{"formula": "tetragonal Ga2NiRhLa", "sg": "P4/nmm", "xc": "r²SCAN+rVV10", "unit-cell volume [Å³]": 177.4, "number of atoms in the cell": 10}
{"formula": "rhombohedral Cd5S2Se2Te", "sg": "R3m", "xc": "PBEsol", "unit-cell volume (hexagonal axes, 30 atoms) [Å³]": 838.2}
{"formula": "orthorhombic NiYGeSi", "sg": "Cmcm", "xc": "r²SCAN", "unit-cell volume [Å³]": 268.3, "number of formula units Z": 4}
{"formula": "Sc2YN3", "sg": "I4/mmm", "xc": "SevenNet-l3i5 (machine-learned potential)", "unit-cell volume [Å³]": 152.8, "number of atoms in the cell": 12, "volume per atom [Å³]": 12.73}
{"formula": "Cu", "sg": "Fm-3m", "xc": "LDA", "unit-cell volume (4 atoms) [Å³]": 43.47}
{"formula": "tetragonal Sn7Ir5", "sg": "I4mm", "xc": "PBE", "unit-cell volume [Å³]": 492.2, "number of formula units Z": 2}
{"formula": "orthorhombic AlCuNiAg", "sg": "Pmmm", "xc": "r²SCAN", "unit-cell volume (Z = 1) [Å³]": 52.58}
{"formula": "tetragonal Sn2Sr3Ba3S2", "sg": "P-4m2", "xc": "PBE", "unit-cell volume [Å³]": 400.8, "number of atoms in the cell": 10}
{"formula": "tetragonal Ga3InAs4", "sg": "P-4m2", "xc": "LDA", "unit-cell volume [Å³]": 187.9, "number of formula units Z": 1, "volume per atom [Å³]": 23.49}
{"formula": "cubic HgTa3", "sg": "Pm-3n", "xc": "r²SCAN", "unit-cell volume [Å³]": 147.0, "number of formula units Z": 2}
{"formula": "rhombohedral Al3DyGe3", "sg": "R3", "xc": "r²SCAN", "unit-cell volume (hexagonal axes) [Å³]": 955.9, "number of atoms in the cell": 42}
{"formula": "monoclinic Mn2TiO6H2", "sg": "C2/m", "xc": "r²SCAN+U", "unit-cell volume [Å³]": 205.7, "number of formula units Z": 2}
{"formula": "tetragonal VCu2S4", "sg": "P-42m", "xc": "r²SCAN+D3(BJ)", "unit-cell volume [Å³]": 141.7, "number of atoms in the cell": 7}
{"formula": "tetragonal Ti5S4", "sg": "I4/m", "xc": "PBEsol", "unit-cell volume [Å³]": 286.0, "number of atoms in the cell": 18}
{"formula": "MnPtZn2", "sg": "Fm-3m", "xc": "PBE", "unit-cell volume (16 atoms) [Å³]": 228.8}
{"formula": "La3LuO6", "sg": "P3m1", "xc": "PBEsol", "unit-cell volume (10 atoms) [Å³]": 151.1}